DFT results

Crystal; Symmetry; Method; Remark; Intrinsic thermopower at room temperature with a scattering rate proportional to the density of states [μV K⁻¹]; Intrinsic thermopower at 600 K with a scattering rate proportional to the density of states [μV K⁻¹]; Intrinsic thermopower at 900 K with a scattering rate proportional to the density of states [μV K⁻¹]
CuGa3As2Se2; P-4m2; r2SCAN+SOC; The undoped crystal's own electrons and holes change the coefficient by 10 μV/K or more up to 10¹⁹ per cm³ at 600 K and up to 10²⁰ at 900 K, and the second set's often at heavier doping and lower temperature too. Those values, of which some even have their sign reversed, hang on the gap, and on giving electrons and holes the same relaxation time. r2SCAN usually makes a gap too narrow. HSE06 gives these bands a gap of 0.91 eV; -406; -180; -113